Calculated properties

Mg2Cu4Ga3 (space group Cmce) by r²SCAN → imaginary part of the interband dielectric function at 3 eV 12, imaginary part of the interband dielectric function at 5 eV 4.8
Cu2InGaTe4 (space group I-4), +1.5% biaxial strain in the (110) plane by MACE-MPA-0 (machine-learned potential) → lowest q = 0 optical phonon frequency ν<sub>opt</sub> (minus sign if imaginary) 55.38 cm^-1